DFT results

CrTi3C3N [Cm], neutral C vacancy defect (Vac_C) (site 1 of 3), 32-atom cell by DFT-PBEsol -> density of electronic states g(E) within roughly 0.4 eV on either side of the Fermi level 0.383 states/eV per atom, electron spin polarization in an energy window around EF 1.50 %, total magnetization of the cell 0.221 μ_B, maximum spin magnetic moment on a single atom 1.598 μ_B
ScHfPd6 [P4/mmm] by optB86b-vdW (remark: doubtful: the average over energy may be far from the value at the Fermi level itself, and can even change the other way) -> density of electronic states g(E) within roughly 0.4 eV on either side of the Fermi level 0.373 states/eV per atom
CuAl2-type dichromium boride, S replacing B (S_B), 1 in 8 by BEEF-vdW -> density of electronic states g(E) within roughly 0.4 eV on either side of the Fermi level 0.874 states/eV per atom
Ti2TaNbBi2 [P2_1/m], 2 + 2 superlattice by rSCAN (remark: doubtful: the average over energy may be far from the value at the Fermi level itself, and can even change the other way) -> density of electronic states g(E) within roughly 0.4 eV on either side of the Fermi level 0.636 states/eV per atom
TaW2MoSi8 [Cmmm] by DFT-HSE06 -> density of electronic states g(E) within roughly 0.4 eV on either side of the Fermi level 0.165 states/eV per atom
AlB2-type manganese diboride by AM05 -> density of electronic states g(E) within roughly 0.4 eV on either side of the Fermi level 0.275 states/eV per atom, maximum spin magnetic moment on a single atom 2.356 μ_B; vs measured: ordered moment 2.6 μB (for Mn, 77 K)
Mg3Ir2RhSn3 [P-62m], neutral Sn vacancy defect (Vac_Sn), 27-atom cell by DFT-r2SCAN -> density of electronic states g(E) within roughly 0.4 eV on either side of the Fermi level 0.454 states/eV per atom
ReWS2Se2 [Pm] by TASK -> density of electronic states g(E) within roughly 0.4 eV on either side of the Fermi level 0.148 states/eV per atom
Ca4MgIn3 [R-3m] by r2SCAN+SOC -> density of electronic states g(E) within roughly 0.4 eV on either side of the Fermi level 0.472 states/eV per atom
Zr3N2S [P6_3/mmc] by OFR2 -> density of electronic states g(E) within roughly 0.4 eV on either side of the Fermi level 0.311 states/eV per atom
Hf2TiMo3N6 [P1] by r2SCAN+SOC -> density of electronic states g(E) within roughly 0.4 eV on either side of the Fermi level 0.291 states/eV per atom
Cm3CdO4 [R-3m] by DFT-PBEsol (remark: doubtful) -> density of electronic states g(E) within roughly 0.4 eV on either side of the Fermi level 0.570 states/eV per atom